We ran DFT-PBEsol on Fe2MnNi (No. 10) (remark: doubtful; another spin order may be lower) and found that its total magnetic moment per formula unit is 2.39 μB.
We ran DFT (r2SCAN) on PrH2 (No. 225) (remark: 4f moments left out) and found that its total magnetic moment per formula unit is 0.00 μB.